First-principles data

Pd7Au3Zn2 (Fmmm, orthorhombic) by r²SCAN → absorptive part of the interband relative permittivity at 3 eV 11, absorptive part of the interband relative permittivity at 5 eV 5.2
BaRhAs (P2_13, cubic) by r2SCAN+rVV10 → absorptive part of the interband relative permittivity at 0.5 eV 29, absorptive part of the interband relative permittivity at 0.75 eV 27, absorptive part of the interband relative permittivity at 1 eV 26, absorptive part of the interband relative permittivity at 1.25 eV 21, absorptive part of the interband relative permittivity at 1.5 eV 13, absorptive part of the interband relative permittivity at 2 eV 20
La2MgRh5B2 (P4/mbm, tetragonal) by r²SCAN → absorptive part of the interband relative permittivity at 0.5 eV 85, absorptive part of the interband relative permittivity at 0.75 eV 37, absorptive part of the interband relative permittivity at 1 eV 22, absorptive part of the interband relative permittivity at 1.25 eV 17, absorptive part of the interband relative permittivity at 1.5 eV 15, absorptive part of the interband relative permittivity at 2 eV 15
Sc3PtCu2 (P-3m1, trigonal) by r²SCAN → absorptive part of the interband relative permittivity at 3 eV 5.8, absorptive part of the interband relative permittivity at 5 eV 11